Compound	Space group	Case	Theory	Remark	Result
β-Cs₂I₄O₁₁	-	Sr incorporated on the Cs sublattice, at (0.37, 0.25, 0.43) on a 4e lattice site	r2SCAN with HSE06 band edges	-	zero-phonon line energy E_ZPL for capture of a hole by the defect with charge -1 2.21 eV; lattice relaxation energy for hole capture by the -1 charge state 1.14 eV; vertical emission energy for radiative hole capture by the -1 state 1.07 eV; luminescence band width at room temperature for capture of a hole by the defect with charge -1 0.62 eV
rock-salt SrSe	-	Se vacancy	r2SCAN+rVV10 with HSE06 band edges	further charges may be stable	ZPL energy for electron capture by the +2 charge state 1.83 eV; Franck–Condon shift for electron capture at charge +2 0.46 eV; average phonon energy for electron capture in charge state +2 18 meV; S (Huang–Rhys, lower bound) for e⁻ capture at q = +2 26.0; classical ΔE_b for nonradiative electron capture at charge +2 1.00 eV; peak photon energy emitted if electron capture by the +2 charge state is radiative 1.36 eV
ferroelectric LiTaO₃	-	interstitial N atom	r2SCAN with HSE06 band edges	-	ZPL energy for electron capture by the +3 charge state 3.02 eV; average phonon energy for electron capture in charge state +3 90 meV
3R-MoSeS	R3m	S on Mo's site	r2SCAN+rVV10 with HSE06 band edges	-	ZPL energy for electron capture by the 0 charge state 0.74 eV; Franck–Condon shift for electron capture at charge 0 0.04 eV; peak photon energy emitted if electron capture by the 0 charge state is radiative 0.70 eV; photoluminescence linewidth at room temperature for recombination of a conduction-band electron with the defect in charge state 0 0.10 eV
Si₂(CN₂)N₂	#41	interstitial Ta atom	HSE06 hybrid DFT	-	ZPL energy for electron capture by the 0 charge state 3.01 eV; Franck–Condon shift for electron capture at charge 0 1.11 eV; average phonon energy for electron capture in charge state 0 89 meV; S (Huang–Rhys, lower bound) for e⁻ capture at q = 0 12.4; classical ΔE_b for nonradiative electron capture at charge 0 0.82 eV; peak photon energy emitted if electron capture by the 0 charge state is radiative 1.91 eV
Cu₂MgSiSeS₃	#8	Al incorporated on the Mg sublattice	r2SCAN with HSE06 band edges	-	zero-phonon line energy E_ZPL for capture of a hole by the defect with charge 0 2.22 eV; lattice relaxation energy for hole capture by the 0 charge state 0.37 eV; average phonon energy for hole capture in charge state 0 32 meV; lower limit of the Huang-Rhys parameter for hole capture at q = 0 11.8; classical hole capture barrier (q = 0) 2.29 eV; vertical emission energy for radiative hole capture by the 0 state 1.85 eV
antifluorite Na2S	Fm-3m	interstitial Cu	r2SCAN with HSE06 band edges	-	ZPL energy for electron capture by the +2 charge state 2.99 eV; Franck–Condon shift for electron capture at charge +2 0.47 eV; peak photon energy emitted if electron capture by the +2 charge state is radiative 2.51 eV; photoluminescence linewidth at room temperature for recombination of a conduction-band electron with the defect in charge state +2 0.39 eV
Cu₂HfTe₂Se	#12	Hf on the Cu site, site multiplicity 4, Wyckoff letter i, coordinates 0.05, 0, 0.16	r2SCAN with HSE06 band edges	-	zero-phonon line energy E_ZPL for capture of a hole by the defect with charge 0 0.63 eV; lattice relaxation energy for hole capture by the 0 charge state 0.14 eV; average phonon energy for hole capture in charge state 0 15 meV; lower limit of the Huang-Rhys parameter for hole capture at q = 0 9.0; classical hole capture barrier (q = 0) 0.44 eV; vertical emission energy for radiative hole capture by the 0 state 0.49 eV
YInF₆	#225	Mg incorporated on the Y sublattice	r2SCAN with HSE06 band edges	further charges may be stable	ZPL energy for electron capture by the 0 charge state 5.05 eV; Franck–Condon shift for electron capture at charge 0 2.07 eV; average phonon energy for electron capture in charge state 0 38 meV; S (Huang–Rhys, lower bound) for e⁻ capture at q = 0 54.3; classical ΔE_b for nonradiative electron capture at charge 0 1.07 eV; peak photon energy emitted if electron capture by the 0 charge state is radiative 2.98 eV
Ca4SiN4	P21/c	Al on Si's site	r2SCAN with HSE06 band edges	further charges may be stable	ZPL energy for electron capture by the 0 charge state 1.74 eV; Franck–Condon shift for electron capture at charge 0 0.62 eV; average phonon energy for electron capture in charge state 0 59 meV; S (Huang–Rhys, lower bound) for e⁻ capture at q = 0 10.5; classical ΔE_b for nonradiative electron capture at charge 0 0.50 eV; peak photon energy emitted if electron capture by the 0 charge state is radiative 1.12 eV
C16H6O8Pb2	C2/m	O vacancy, site 8j at 0.12 0.13 0.33	r2SCAN+rVV10 with HSE06 band edges	-	ZPL energy for electron capture by the +1 charge state 2.04 eV; Franck–Condon shift for electron capture at charge +1 1.63 eV; average phonon energy for electron capture in charge state +1 60 meV; classical ΔE_b for nonradiative electron capture at charge +1 0.03 eV
monoclinic ZrO₂	#14	Cl incorporated on the O sublattice, at (0.43, 0.17, 0.66) on a 4e lattice site	r2SCAN with HSE06 band edges	-	zero-phonon line energy E_ZPL for capture of a hole by the defect with charge 0 4.80 eV; lattice relaxation energy for hole capture by the 0 charge state 0.73 eV; average phonon energy for hole capture in charge state 0 67 meV; lower limit of the Huang-Rhys parameter for hole capture at q = 0 11.0; classical hole capture barrier (q = 0) 5.62 eV; vertical emission energy for radiative hole capture by the 0 state 4.06 eV